MnP-type FeAs (Pnma, #62) | r2SCAN meta-GGA | Fe 3d contribution to N(EF) in states per eV per Fe atom 0.12 | As 4s contribution to N(EF) in states per eV per As atom 0.001 | As 4p contribution to N(EF) in states per eV per As atom 0.022
ScSbSe3 (R3m, #160), at 300 K | r2SCAN+rVV10 | Λ_median of heat-carrying phonons 41 nm | median phonon group velocity (heat-carrying modes) 2.0 km s⁻¹ | median lifetime of heat-carrying phonons 15 ps
Ti8C2N3 (C2/m, #12) | r2SCAN with the coupling to phonons | γ (r2SCAN, with SOC correction if any) 21.27 mJ/(mol K²)
SrCaAgSb (F-43m, #216) | r2SCAN+rVV10 | calculated Eg (direct) 0.29 eV | calculated band-gap energy (incl. SOC) 0.13 eV
HoOCl (P4/nmm, #129) | r2SCAN meta-GGA | Fröhlich coupling constant α for electrons 2.63 | electron polaron stabilization energy 113 meV | Frohlich coupling strength for holes 4.43 | Eb (hole polaron) 196 meV | effective mass of the hole polaron 4.9 mₑ
B2 RhAl, +1% uniaxial strain along [110] | DFT (PBEsol) | softest optical mode frequency at q = 0 (negative if unstable) 277.1 cm⁻¹
monoclinic ZrO2, gallium–fluorine defect pair (Ga_Zr–F_i) | HSE06 hybrid DFT (remark: Ga_Zr–F_i(+1) can rearrange into a lower defect; a lower state of Ga_Zr–F_i(+1) may be missing) | total magnetisation (charge state +1) 1 μB
BaYCoMnO5 (P4mm, #99) | r2SCAN+U | Ba 5d contribution to N(EF) in states per eV per Ba atom 0.003 | Y 4d contribution to N(EF) in states per eV per Y atom 0.009 | Co 3d contribution to N(EF) in states per eV per Co atom 0.12 | Mn 3d contribution to N(EF) in states per eV per Mn atom 0.39 | O 2p contribution to N(EF) in states per eV per O atom 0.079
PdGeSe3 (C2/m, #12) | r2SCAN and r2SCAN+rVV10 | highest polar LO phonon frequency 310 cm⁻¹
amorphous HfO2, Bi on Hf's site | HSE06 hybrid DFT (remark: this method failed its lab check; a learned potential made the glass) | standard deviation of the thermodynamic transition level ε(+1/0) with respect to the VBM, over sites 0.17 eV | standard deviation of the thermodynamic transition level ε(0/-1) with respect to the VBM, over sites 0.13 eV | standard deviation of the thermodynamic transition level ε(-1/-2) with respect to the VBM, over sites 0.36 eV | standard deviation of the thermodynamic transition level ε(+1/-1) with respect to the VBM, over sites 0.14 eV
CsLiSO4 (Pnma, #62), conduction electrons | r2SCAN with spin–orbit coupling | absolute Seebeck coefficient S(T = 300 K) at doping level N = 1e+18 cm⁻³ -409 uV/K | absolute Seebeck coefficient S(T = 300 K) at doping level N = 1e+19 cm⁻³ -218 uV/K | absolute Seebeck coefficient S(T = 300 K) at doping level N = 1e+20 cm⁻³ -71 uV/K
C8H6O6Pb (P-1, #2) | r2SCAN+rVV10 shifted to the HSE06 gap | photon energy hν at the 1 per micron onset of direct absorption 3.83 eV | calculated onset energy in excess of the band gap Eg 0.07 eV | photon energy hν at the 10 per micron onset of direct absorption 4.18 eV | 589 nm absorption coefficient due to k-conserving transitions 0.00 per μm | limiting efficiency of a 0.5-micrometre-thick solar cell based on the direct absorption spectrum 0.2 %
FrCmSe4 (P4/nbm, #125) | r2SCAN+rVV10 | magnitude of the Cm spin magnetic moment with spin-orbit coupling 6.63 μB
Mo2GeSe6 (C2/m, #12) | rev-vdW-DF2 | DOS near EF (about ±0.2 eV) 0.304 states/eV per atom
Ru2Si3 (P-3m1, #164) | r2SCAN meta-GGA | ρ 6.797 g/cm3 | ⟨dNN⟩ 2.401 angstrom | a 4.020 angstrom | c 4.999 angstrom | average of the 7 shortest interatomic distances from the Ru site 2.479 angstrom [experiment: Ru2Si3 (Pbcn): density = 6.96 g/cm³ (300 K)]
Na3AlB4O9 (P21/m) | r2SCAN meta-GGA | E_hull 0.0 meV atom⁻¹ | cohesive energy Ec 5.99 eV per atom | ρ 2.63 g/cm3
Cmcm TiSi2(001) on Pn-3m Ag2O(110) | r2SCAN+rVV10 (remark: this method failed a lab check: work of separation) | interface separation energy 3.63 J/m²
C15H18BrNO3 (P21) | r2SCAN+rVV10 | formation enthalpy -0.15 eV per atom
BiSb3Si2O10 (P1) | MACE-MPA-0+D3(BJ) (machine-learned potential) | V/N 13.8 A^3/atom
Li8PbO6 (R-3, #148), fluorine-on-oxygen substitution, in the growth that favours it most | r2SCAN with HSE06 band edges | formation energy E_f of the defect with charge +1 for a Fermi level at the top of the valence band -1.47 eV | formation energy E_f of the defect with charge 0 for a Fermi level at the top of the valence band 1.74 eV | formation energy E_f of the defect with charge -1 for a Fermi level at the top of the valence band 5.14 eV
YTaIr2Sb2 (110) (Pmn2_1, #31), 12.0 Å film | HSE06 hybrid DFT | calculated lowest direct bandgap 0.516 eV
Al2GeBr8 (C2/m, #12) | r2SCAN+rVV10 | E_hull 11 meV atom⁻¹ | cohesive energy Ec 3.18 eV per atom | ρ 3.64 g/cm3
Ca3Ni2Rh2As4 (P-3m1, #164) | r2SCAN meta-GGA | ρ × λ (worst axis) 90.6 ×10⁻¹⁶ Ω m²
Rb2Er2PaS6 (C2/m, #12) | r2SCAN+rVV10 | electron effective mass 1.50 mₑ
NaMnSi2O6 (C2/c) | r2SCAN+U shifted to the HSE06 gap | refractive index at 589 nm nearly normal to the ab plane 1.69 | refractive index at 589 nm in a direction 8° from the a axis 1.84 | refractive index for 589 nm light polarised parallel to the b-axis 1.84 [experiment: refractive index = 1.795 (namansilite (pyroxene), at 589 nm, middle principal value, natural mineral)]
Ho2Si4CN6 (P2_1/c, #14), zirconium-on-holmium substitution, site 4e at 0.16 0.09 0.42, in the growth that favours it most | r2SCAN with HSE06 band edges (remark: further charges may be stable) | defect formation energy with EF halfway between the VBM and CBM 0.32 eV
BaZrSe3 (Pm-3m, #221) | r2SCAN+rVV10 | energy spacing of the two uppermost valence bands 0.00 eV
monazite-type CaSO4 | AMSET (on r2SCAN's bands) | μn (photodiode) 22.4 cm2/V·s | hole mobility in the photodiode 0.7 cm2/V·s
RbTl2PaCl8 (P2/m, #10) | r2SCAN+rVV10 | mean Bader charge on rubidium atoms 0.88 e | mean Bader charge on thallium atoms 0.75 e | mean Bader charge on protactinium atoms 2.66 e | mean Bader charge on chlorine atoms -0.63 e
Y2AgSi3 (Imm2, #44) | r2SCAN meta-GGA | lightness in the CIE L*a*b* color space 74 | color coordinate a* 1 | CIELAB b* -1 | colour coordinate C* (CIELAB) 1
CaLa2Ir2 (P4/mbm, #127) | r2SCAN meta-GGA | plasma energy 1.84 eV | Fermi velocity vF (rms) 3.10 ×10⁵ m/s | resistivity–mean free path product (ρλ) 51.2 ×10⁻¹⁶ Ω m² | minimum plasma frequency 1.72 eV | maximum plasma frequency 1.90 eV | ρλ product along the best axis 50.4 ×10⁻¹⁶ Ω m²
4H-SiC, phosphorus–sulfur defect pair (P_Si–S_C) | HSE06 hybrid DFT | total magnetisation (charge state +3) 0 μB | total magnetisation (charge state +2) 1 μB | total magnetisation (charge state +1) 0 μB